{"compound": "Tl2FeF5", "space_group": "P4/mmm", "method": "HSE06 with independent particles, at long wavelengths", "HSE06 independent-particle birefringence in the long-wavelength limit": 0.004, "HSE06 independent-particle refractive index in the long-wavelength limit": 1.69}